Calculated properties

At the MACE-MPA-0+D3(BJ) (machine-learned potential) level, O₆Pb₂TiZr (#99) shows a volume of the unit cell (10 atoms) of 139.8 Å³. According to DFT (r2SCAN), BiO₇Ti₈ (#65) has a volume of the unit cell of 397.1 Å³ and a number of atoms in the cell of 32. At the DFT (r2SCAN) level, BaRu₄Sb₁₂ (#204) shows a cell volume V (34 atoms) of 824.8 Å³. At the DFT-PBEsol level, CCoMn₂Zn (#123) shows a unit cell volume (Z = 1) of 53.51 Å³.